Ba2CaPd3O6 [Fmmm], interstitial O
functional: r2SCAN with HSE06 band edges
transition level ε(-/2-) measured from the VBM: 1.80 eV
transition level ε(-/2-) measured down from the CBM: 1.26 eV

rhombohedral ordered In₁.₅Al₀.₅O₃ [R-3], Mg substitutional on Al (Mg(Al)), site 3b at 0 0 0.5
functional: r2SCAN with HSE06 band edges
remark: further charges may be stable
transition level ε(0/-) measured from the VBM: 0.86 eV
transition level ε(0/-) measured down from the CBM: 2.48 eV

ordered Hf₀.₅Zr₀.₅O₂ [Pc], Ti-F pair (Ti(Hf)–F(O)), an ordered alloy
functional: DFT-r2SCAN
transition level ε(2+/+) measured from the VBM: -0.10 eV
transition level ε(+/0) measured from the VBM: 2.98 eV
transition level ε(0/-) measured from the VBM: 3.99 eV

monoclinic Hf₂Na₅F₁₃ [C2/m], interstitial H (Hᵢ)
functional: DD-RSH-CAM
transition level ε(+/-) measured from the VBM: 9.37 eV
transition level ε(+/-) measured down from the CBM: 4.18 eV

monoclinic BaAs₂ [Pc], S substitutional on As (S(As)), site 2a at 0.72 0.15 0.25
functional: r2SCAN+rVV10 with HSE06 band edges
remark: further charges may be stable
transition level ε(+/-) measured from the VBM: 0.55 eV
transition level ε(+/-) measured down from the CBM: 0.27 eV

tetragonal ZnBeGe₂As₄ [I-42m], interstitial H (Hᵢ)
functional: DFT-HSE06
transition level ε(+/0) measured from the VBM: 0.45 eV
transition level ε(+/0) measured down from the CBM: 0.01 eV

cubic ordered CdTe₀.₂₅Se₀.₇₅ [P-43m], Se antisite on the Cd site (Se(Cd))
functional: DFT-HSE06
transition level ε(2+/+) measured from the VBM: 0.13 eV
transition level ε(2+/+) measured down from the CBM: 1.29 eV
transition level ε(+/0) measured from the VBM: 0.33 eV
transition level ε(+/0) measured down from the CBM: 1.09 eV

Nd(IO3)3 [P21/c], F on O's site, site 4e at 0.13 0.6 0.49
functional: DD-RSH-CAM
remark: 4f levels left out
transition level ε(+/-) measured from the VBM: 3.42 eV
transition level ε(+/-) measured down from the CBM: 2.88 eV

wurtzite AlN [P63mc], Si on Al's site next to interstitial N
functional: DFT-HSE06
transition level ε(2+/+) measured from the VBM: 1.31 eV
transition level ε(2+/+) measured down from the CBM: 4.29 eV
transition level ε(+/0) measured from the VBM: 1.74 eV
transition level ε(+/0) measured down from the CBM: 3.86 eV

wurtzite-stannite copper cadmium germanium sulfide, In substitutional on Cd (In(Cd))
functional: DD-RSH-CAM
transition level ε(+/0) measured from the VBM: 2.06 eV
transition level ε(+/0) measured down from the CBM: 0.17 eV
transition level ε(0/-) measured from the VBM: 2.10 eV
transition level ε(0/-) measured down from the CBM: 0.14 eV

tetragonal NaRbS [P4/nmm], Cl substitutional on S (Cl(S))
functional: DD-RSH-CAM
remark: further charges may be stable
transition level ε(+/0) measured from the VBM: 4.69 eV
transition level ε(+/0) measured down from the CBM: 0.08 eV

SnB4O7 [Pmn21], Ge on B's site, site 4b at 0.12 0.67 0.45
functional: r2SCAN with HSE06 band edges
remark: further charges may be stable
transition level ε(+/-) measured from the VBM: 3.07 eV
transition level ε(+/-) measured down from the CBM: 1.72 eV
transition level ε(-/3-) measured from the VBM: 4.28 eV
transition level ε(-/3-) measured down from the CBM: 0.52 eV

O3-RhNaO₂, Rh interstitial (Rhᵢ)
functional: DFT-HSE06
transition level ε(2+/+) measured from the VBM: 0.33 eV
transition level ε(2+/+) measured down from the CBM: 2.88 eV
transition level ε(+/0) measured from the VBM: 1.88 eV
transition level ε(+/0) measured down from the CBM: 1.34 eV
transition level ε(0/-) measured from the VBM: 2.93 eV
transition level ε(0/-) measured down from the CBM: 0.29 eV

tetragonal AlCd₂AgTe₄ [I-42m], Ag antisite on the Cd site (Ag(Cd))
functional: r2SCAN+rVV10 with HSE06 band edges
transition level ε(0/-) measured from the VBM: 0.15 eV
transition level ε(0/-) measured down from the CBM: 1.68 eV

monoclinic Y₃LuO₆ [C2], Zr substitutional on Y (Zr(Y)), site 4c at 0.22 0.53 0.47
functional: DD-RSH-CAM
transition level ε(+/0) measured from the VBM: 6.20 eV
transition level ε(+/0) measured down from the CBM: 0.82 eV
transition level ε(0/-) measured from the VBM: 6.29 eV
transition level ε(0/-) measured down from the CBM: 0.74 eV

orthorhombic HfO₂ (hafnium oxide) [Pca2₁], Ca substitutional on Hf (Ca(Hf))
functional: DFT-HSE06
remark: further charges may be stable
transition level ε(0/2-) measured from the VBM: 1.06 eV
transition level ε(0/2-) measured down from the CBM: 5.03 eV

triclinic Pr₅Si₂O₁₇Se₃F [P-1], O antisite on the F site (O(F))
functional: DFT-HSE06
remark: 4f levels left out
transition level ε(+/0) measured from the VBM: 0.58 eV
transition level ε(+/0) measured down from the CBM: 5.00 eV
transition level ε(0/-) measured from the VBM: 1.23 eV
transition level ε(0/-) measured down from the CBM: 4.35 eV

wurtzite ZnO [P63mc], Cl on O's site next to a vacancy of Zn
functional: PBE0
transition level ε(+/0) measured from the VBM: 0.78 eV
transition level ε(0/-) measured from the VBM: 1.15 eV

orthorhombic CsSbF₄ (cesium tetrafluoroantimonate(III)) [Pbam], Ba substitutional on Cs (Ba(Cs)), site 4h at 0.14 0.76 0.5
functional: r2SCAN with HSE06 band edges
transition level ε(+/-) measured from the VBM: 4.37 eV
transition level ε(+/-) measured down from the CBM: 1.47 eV

monoclinic Ga₄Y₂Sr₆O₁₅ [C2], Li substitutional on Sr (Li(Sr)), site 2a at 0 0 0
functional: DD-RSH-CAM
remark: further charges may be stable
transition level ε(0/-) measured from the VBM: 2.27 eV
transition level ε(0/-) measured down from the CBM: 4.63 eV

AlSnSbO₆ [P3̄1c], Dy dopant on a Sn site
functional: DFT-HSE06
remark: further charges may be stable; 4f levels left out
transition level ε(0/-) measured from the VBM: 0.72 eV
transition level ε(0/-) measured down from the CBM: 2.84 eV

monoclinic ZrO2 [P21/c], vacancy of Zr next to interstitial H
functional: DFT-HSE06
remark: the host may rearrange around v_Zr–H_i(0)
transition level ε(0/3-) measured from the VBM: 1.77 eV
transition level ε(0/3-) measured down from the CBM: 3.43 eV

monoclinic TlSbP₂Se₆ [P2₁], Cl substitutional on Se (Cl(Se)), site 2a at 0.09 0.7 0.23
functional: DFT-HSE06
transition level ε(+/-) measured from the VBM: 1.23 eV
transition level ε(+/-) measured down from the CBM: 0.84 eV

BaBPO5 [P3221], C on O's site, site 6c at 0.14 0.32 0.96
functional: r2SCAN with HSE06 band edges
transition level ε(2+/+) measured from the VBM: 1.63 eV
transition level ε(2+/+) measured down from the CBM: 5.90 eV
transition level ε(-/2-) measured from the VBM: 4.93 eV
transition level ε(-/2-) measured down from the CBM: 2.60 eV